Simulation summary

| Compound | Symmetry | Case | Functional | Remark | Result |
|---|---|---|---|---|---|
| Al2S2Se | C2/m | 2D sheet, 2-layer-thick film | r2SCAN+D3(BJ) | - | cleavage energy 0.3 J/m2 |
| BaMoF6 | R-3 | - | r2SCAN+U shifted to the HSE06 gap | - | computed onset above band gap 3.17 eV; onset of direct absorption at 10 per μm 5.74 eV; direct absorption at 589 nm 0.00 per μm; efficiency of an ideal solar cell 0.5 μm thick by direct absorption 1.3 % |
| MgCd3S2Se2 (11-20) | R3m | 8.4 Å thin film | HSE03 | - | surface ionization energy 6.4 eV |
| TlCuCoCl5 | P1 | - | r2SCAN+U+rVV10 | - | nearest neighbours (Co–Cl) 2.25 Å; nearest neighbours (Cu–Cl) 2.27 Å; nearest neighbours (Tl–Cl) 3.12 Å |
| BaMoWO6 | P-31c | - | SevenNet-l3i5 (machine-learned potential) | - | highest zone-centre vibration of the computed cell 786.3 cm⁻¹; energy relative to the P312 order -1.075 meV/atom |
| Sm3MnGaS7 | P63 | (10-10) surface, ending in half a plane of Mn over 2 S | r²SCAN | 4f levels left out | computed gap at face 1.70 eV |
| CaTa2Rh3 | P4/mmm | - | r²SCAN | - | states at Fermi level with spin-orbit coupling 0.88 per eV per atom; cohesive energy with spin-orbit coupling 5.94 eV/atom |
| α-quartz SiO2 | P3221 | C on Si's site next to N on O's site | r²SCAN | the host may rearrange around C_Si–N_O(+1) | transition level above valence band (+1/0) 1.14 eV |
| ZrBe2 | P6/mmm | - | r²SCAN | - | colour CIELAB (L*) 75; colour CIELAB (a*) 7; colour CIELAB (b*) 14; colour CIELAB (C*) 16 |
| Sr7H12Br2 | P-6 | electrons | HSE06 + SOC | - | Seebeck coefficient at 900 K (doping 1e+18 per cm³) -788 μV/K; Seebeck coefficient at 900 K (doping 1e+19 per cm³) -590 μV/K; Seebeck coefficient at 900 K (doping 1e+20 per cm³) -392 μV/K; Seebeck coefficient at 900 K (doping 1e+21 per cm³) -202 μV/K |
| La2PdCu | P2_1/m | - | r²SCAN | - | reflectance (450 nm) 38 %; reflectance (550 nm) 50 %; reflectance (633 nm) 55 %; reflectance (650 nm) 55 % |
| 1T-PdSe2 | P-3m1 | at a pressure of 20 GPa | PET-MAD-S 1.6 (machine-learned potential) | - | lowest optical phonon at the zone centre (negative if imaginary) 126.6 cm⁻¹ |
| AgC6F5 | Cmcm | - | r2SCAN+rVV10 | - | vibrational free energy (50 K) 112 meV/atom; vibrational free energy (100 K) 110 meV/atom; vibrational free energy (200 K) 100 meV/atom; vibrational free energy (298 K) 84 meV/atom; vibrational free energy (600 K) 6 meV/atom; vibrational free energy (1000 K) -144 meV/atom |
| alpha-NiMoO4 | C2/m | absolute temperature 600 K | r2SCAN+U | - | frequency below which heat is carried (50%) 66 cm-1; frequency below which heat is carried (90%) 231 cm-1 |
| Hf3Cu2Zn9 | Immm | - | r²SCAN | - | nearest neighbours (Zn–Zn) 2.42 Å; nearest neighbours (Cu–Zn) 2.48 Å; nearest neighbours (Hf–Cu) 2.81 Å; nearest neighbours (Hf–Zn) 2.91 Å |
| Ba2FeF6 | Cmce | - | r2SCAN+U | - | hole mass (along c) 40 m_e; hole mass (along b) 40 m_e |